Calculated properties

Compound & Symmetry & Theory & Result \\
\hline
ThMgPN & P4/nmm & r2SCAN meta-GGA & unit-cell volume (8 atoms) 154.6 Å³; volume per atom 19.32 Å³ \\
SrHfN₂ & P4/nmm & r²SCANh & cell volume (Z = 2) 133.0 Å³ \\
YAuGe & Cmc2₁ & HSE06 hybrid DFT & cell volume V 249.8 Å³; number of atoms in the cell 12; volume per atom 20.81 Å³ \\
WMoRhRu & Pmmm & HSE06 hybrid DFT & volume of the conventional unit cell 57.51 Å³; number of atoms in the cell 4; volume per atom 14.38 Å³ \\
TaRuFeIn & F-43m & HSE12s & conventional cell volume (16 atoms) 240.0 Å³ \\
CsLaSTe & R3m & r2SCAN meta-GGA & conventional cell volume (hexagonal axes) 455.1 Å³; number of formula units Z 3 \\
Lu₂C₃N₆ & R32 & r2SCAN meta-GGA & volume of the conventional unit cell (hexagonal axes) 503.0 Å³; number of formula units Z 3; volume per atom 15.24 Å³ \\
LaPt₃S₄ & Pm-3n & DFT-LDA & volume of the conventional unit cell (16 atoms) 289.4 Å³ \\